Calculated properties

compound	space group	method	result
ordered Ta1.5Nb0.5O5	Amm2	PET-MAD-S 1.6 (machine-learned potential)	volume of the unit cell 481.5 Å³; number of atoms in the cell 28
Sr2AuSb	Fm-3m	LDA	volume of the unit cell (Z = 4) 450.1 Å³
SnGe2Si9	P31m	r2SCAN	volume of the unit cell 258.9 Å³; number of atoms in the cell 12; volume per atom 21.57 Å³
Yb	Fm-3m	PBE+D3	volume of the unit cell 132.0 Å³; number of atoms in the cell 4
Pt3In4	Cmmm	PET-OMAD-S (machine-learned potential)	volume of the unit cell (Z = 2) 268.4 Å³
SrCa2F6	P-31m	r2SCAN+D3(BJ)	volume of the unit cell (9 atoms) 149.3 Å³
USbAs	P4/nmm	r2SCAN	volume of the unit cell (Z = 2) 149.1 Å³
Li2TlSb	Fm-3m	HSE06	volume of the unit cell 349.9 Å³; number of atoms in the cell 16